Task: estimate the r2SCAN, from the optical spectrum result for tetragonal Ba3AlO4 in I4/mcm, tetragonal.
Answer: plasma energy of the free electrons 1.56 eV

Task: estimate the r2SCAN, from the optical spectrum result for orthorhombic Li2Ga in Cmcm, orthorhombic.
Answer: plasma energy of the free electrons 5.02 eV

Task: estimate the r2SCAN, from the optical spectrum result for cubic Sc6Sn2O in Fm-3m, cubic.
Answer: plasma energy of the free electrons 2.58 eV

Task: estimate the PBEsol, from the optical spectrum result for tetragonal V2CoNi in P4/mmm, tetragonal (wavelength: 1000, thickness: 10).
Answer: plasma energy of the free electrons 6.00 eV

Q: What does r2SCAN, from the optical spectrum give for orthorhombic Pd2Al in Pnma, orthorhombic?
A: The plasma energy of the free electrons is 5.02 eV.

Task: estimate the r2SCAN, from the optical spectrum result for Sc2Hf2N3 in C2/m.
Answer: plasma energy of the free electrons 3.33 eV

Task: estimate the r2SCAN, from the optical spectrum result for orthorhombic MgTa3O8 in Immm, orthorhombic.
Answer: plasma energy of the free electrons 2.16 eV

Task: estimate the r2SCAN, from the optical spectrum result for ZrTa3N4 in Pm-3m.
Answer: plasma energy of the free electrons 10.00 eV

Q: What does r2SCAN+rVV10, from the optical spectrum give for cubic La4Te3 in I-43d, cubic?
A: The plasma energy of the free electrons is 1.18 eV.

Q: What does r2SCAN, from the optical spectrum give for Heusler Co2MnGa?
A: The plasma energy of the free electrons is 3.28 eV.

Task: estimate the PBEsol, from the optical spectrum result for rhombohedral Ga3Te in R-3m, rhombohedral (wavelength: 633, thickness: 10).
Answer: plasma energy of the free electrons 7.51 eV

Q: What does r2SCAN, from the optical spectrum give for tetragonal Tb5Tl3 in I4/mcm, tetragonal?
A: The plasma energy of the free electrons is 1.95 eV.